{"formula": "HgZnI4", "sg": "P21/m", "xc": "a calculation of effective masses (r2SCAN on HSE06+D3's structure, without spin-orbit coupling)", "average hole effective mass [m_e]": 0.99, "DOS effective mass of electrons mde [m_e]": 0.26, "electron effective mass in the lightest direction [m_e]": 0.23, "maximum directional electron effective mass [m_e]": 0.34, "CB to CB+1 separation ΔE at the CBM k-point [eV]": 0.66, "DOS effective mass md* for holes [m_e]": 2.03}
{"formula": "rhombohedral La₂NiMnO₆", "sg": "R-3", "xc": "r2SCAN+U, averaged at 300 K", "average hole effective mass [m_e]": 0.93}
{"formula": "MgMnSeS", "sg": "Pmm2", "xc": "r2SCAN, averaged at 300 K", "average hole effective mass [m_e]": 1.58}
{"formula": "Ag2Hg7P8Br6", "sg": "C2/m", "xc": "r2SCAN, averaged at 300 K", "average hole effective mass [m_e]": 0.83}
{"formula": "CaGa₂S₄", "sg": "Cccm", "xc": "r2SCAN, averaged at 300 K", "average hole effective mass [m_e]": 0.85}
{"formula": "Ca₃SbN", "sg": "P6₃/mmc", "xc": "r2SCAN, without spin-orbit coupling, averaged at 300 K", "average hole effective mass [m_e]": 0.34}
{"formula": "scheelite-type PbMoO₄", "xc": "a calculation of effective masses (r2SCAN on HSE06's structure, without spin-orbit coupling)", "average hole effective mass [m_e]": 1.67, "DOS effective mass of electrons mde [m_e]": 4.336, "electron effective mass in the lightest direction [m_e]": 0.791, "maximum directional electron effective mass [m_e]": 13.681, "CB to CB+1 separation ΔE at the CBM k-point [eV]": 0.65, "DOS effective mass md* for holes [m_e]": 4.883}
{"formula": "Bi₁₂TiO₂₀", "sg": "I23", "xc": "r2SCAN, averaged at 300 K", "average hole effective mass [m_e]": 1.37}
{"formula": "KMn₄As₃", "sg": "P4/mmm", "xc": "r2SCAN+rVV10, averaged at 300 K", "average hole effective mass [m_e]": 0.82}
{"formula": "W₃MoSe₄S₄", "sg": "P-6m2", "xc": "r2SCAN+D4, averaged at 300 K", "average hole effective mass [m_e]": 0.93}
{"formula": "AlGeSbO₆", "sg": "P312", "xc": "a calculation of effective masses (r2SCAN on HSE06's structure, without spin-orbit coupling)", "average hole effective mass [m_e]": 2.33, "DOS effective mass of electrons mde [m_e]": 0.27, "electron effective mass in the lightest direction [m_e]": 0.26, "maximum directional electron effective mass [m_e]": 0.29, "DOS effective mass md* for holes [m_e]": 6.68, "mh* along the lightest direction [m_e]": 0.86}
{"formula": "FeO2", "sg": "Ima2", "xc": "r2SCAN, averaged at 300 K", "average hole effective mass [m_e]": 2.373}
{"formula": "InTe", "sg": "C2/m", "measured": "InTe (tetragonal, I4/mcm): hole mass 0.26 m_e", "xc": "r2SCAN+rVV10, averaged at 300 K", "average hole effective mass [m_e]": 0.31}
{"formula": "enargite (Cu₃AsS₄)", "xc": "a calculation of effective masses (r2SCAN on HSE06's structure, without spin-orbit coupling)", "average hole effective mass [m_e]": 1.08, "DOS effective mass of electrons mde [m_e]": 0.17, "electron effective mass in the lightest direction [m_e]": 0.18, "maximum directional electron effective mass [m_e]": 0.21, "CB to CB+1 separation ΔE at the CBM k-point [eV]": 0.42, "DOS effective mass md* for holes [m_e]": 1.25}
{"formula": "TaNbSe₂Br₂", "sg": "Pmn2₁", "xc": "r2SCAN, averaged at 300 K", "average hole effective mass [m_e]": 0.77}
{"formula": "Sr2ZnWO6", "sg": "I4/m", "xc": "r2SCAN, averaged at 300 K", "average hole effective mass [m_e]": 1.07}
{"formula": "TlCaYSe₃", "sg": "Imm2", "xc": "r2SCAN+rVV10, averaged at 300 K", "average hole effective mass [m_e]": 0.34}
{"formula": "K2NiF4-type Ba₂SnO₄", "xc": "r2SCAN, averaged at 300 K", "average hole effective mass [m_e]": 2.22}
{"formula": "alpha-CsPbI3", "sg": "Pm-3m", "xc": "r2SCAN+rVV10, averaged at 300 K", "average hole effective mass [m_e]": 0.15}
{"formula": "PdIBr", "sg": "P21/c", "xc": "a calculation of effective masses (r2SCAN on HSE06+D3's structure, without spin-orbit coupling)", "average hole effective mass [m_e]": 2.04, "DOS effective mass of electrons mde [m_e]": 3.31, "electron effective mass in the lightest direction [m_e]": 0.58, "maximum directional electron effective mass [m_e]": 3.22, "CB to CB+1 separation ΔE at the CBM k-point [eV]": 0.11, "DOS effective mass md* for holes [m_e]": 4.92}
{"formula": "scheelite-type BaMoO₄", "xc": "r2SCAN, averaged at 300 K", "average hole effective mass [m_e]": 4.48}
{"formula": "KLuZnPo3", "sg": "Cmcm", "xc": "r2SCAN+rVV10, averaged at 300 K", "average hole effective mass [m_e]": 0.31}
{"formula": "AgCuI₂", "sg": "P-4m2", "xc": "r2SCAN+D4, averaged at 300 K", "average hole effective mass [m_e]": 0.91}
{"formula": "CsCd₄As₂I₃", "sg": "P-4m2", "xc": "r2SCAN+rVV10, averaged at 300 K", "average hole effective mass [m_e]": 0.63}
{"formula": "NaZnAs", "sg": "Pca2₁", "xc": "r2SCAN, averaged at 300 K", "average hole effective mass [m_e]": 0.53}
{"formula": "LaInI4", "sg": "Amm2", "xc": "r2SCAN+rVV10, averaged at 300 K", "average hole effective mass [m_e]": 0.55}
{"formula": "LaCd₂SbO₆", "sg": "R3", "xc": "a calculation of effective masses (r2SCAN on HSE06's structure, without spin-orbit coupling)", "average hole effective mass [m_e]": 4.15, "DOS effective mass of electrons mde [m_e]": 0.34, "electron effective mass in the lightest direction [m_e]": 0.33, "maximum directional electron effective mass [m_e]": 0.36, "CB to CB+1 separation ΔE at the CBM k-point [eV]": 2.88, "DOS effective mass md* for holes [m_e]": 13.22}
{"formula": "Rb₂ZrO₃", "sg": "Cmc2₁", "xc": "r2SCAN, averaged at 300 K", "average hole effective mass [m_e]": 2.50}
{"formula": "Ag₄(PO₄)I", "sg": "P2₁/m", "xc": "r2SCAN, averaged at 300 K", "average hole effective mass [m_e]": 1.50}
{"formula": "massicot (PbO)", "xc": "r2SCAN, averaged at 300 K", "average hole effective mass [m_e]": 3.08}
{"formula": "LiBiOS", "sg": "P4/nmm", "xc": "r2SCAN+rVV10, averaged at 300 K", "average hole effective mass [m_e]": 0.15}
{"formula": "Ac₂Th₂O₆Te", "sg": "P4/nmm", "xc": "r2SCAN, averaged at 300 K", "average hole effective mass [m_e]": 0.66}